First-principles data

[HISS] YLu5Ru4Ni2 (space group I4/mmm): volume of the conventional unit cell = 440.7 Å³, number of atoms in the cell = 24
[r²SCAN] Nd7O5(SeO3)4Cl3 (space group P-1): volume of the conventional unit cell (Z = 2) = 1037 Å³
[HSE] Sr2TlTaO6 (space group Fm-3m): unit cell volume (Z = 4) = 570.6 Å³
[LDA] D022 VAl3: volume of the unit cell = 112.7 Å³, number of formula units Z = 2